CrRh4Ir intermetallic (Cmmm, No. 65)
functional: r²SCAN
DOS at E_F with SOC: 0.89 per eV per atom
cohesive energy with SOC: 5.28 eV/atom

K3PdPu2O9 (potassium palladium plutonium oxide) (P-3m1, No. 164)
functional: r²SCAN
DOS at E_F with SOC: 0.31 per eV per atom

FePdAu intermetallic (I4mm, No. 107)
functional: r²SCAN
DOS at E_F with SOC: 0.74 per eV per atom

Sr2Au3P (strontium gold phosphide) (Pmm2, No. 25)
functional: r²SCAN
DOS at E_F with SOC: 0.30 per eV per atom

AuInGa intermetallic (F-43m, No. 216)
functional: r²SCAN
DOS at E_F with SOC: 0.30 per eV per atom

BaLaAu2 intermetallic (P4/mmm, No. 123)
functional: r²SCAN
DOS at E_F with SOC: 0.88 per eV per atom

Sr2GaBiAs (strontium gallium bismuth arsenide) (P2_1/m, No. 11)
functional: r²SCAN+rVV10
DOS at E_F with SOC: 0.43 per eV per atom

MoFeSb (molybdenum iron antimonide) (F-43m, No. 216)
functional: r²SCAN
DOS at E_F with SOC: 0.75 per eV per atom